{"compound": "BaMoRuP2 (barium molybdenum ruthenium phosphide)", "space_group": "I-4m2", "method": "r²SCAN", "DOS at the Fermi level [per eV per atom]": 0.60}
{"compound": "KAgHgBr5 (potassium silver mercury bromide)", "space_group": "C2/c", "method": "r2SCAN+rVV10", "DOS at the Fermi level [per eV per atom]": 0.23}